First-principles data

Q: What does DFT-r2SCAN give for CaHfO₃ (#148) (partner: Pt(111))?
A: The W_adh with Pt(111) (DFT, r²SCAN) is 0.36 J m-2, the ratio of work of adhesion to work of cohesion for the interface with Pt(111) (DFT-r2SCAN) is 0.11 and the r²SCAN-calculated excess energy per unit area of the interface with Pt(111) is 2.32 J m-2.